Simulation summary

r²SCAN+rVV10 run on monoclinic NpSbBr6 [#5] finished: layer height h from lowest to highest nucleus = 3.27 angstrom, center-to-center distance between adjacent layers in the bulk = 6.28 angstrom, d_min (interlayer, atom to atom) = 3.87 angstrom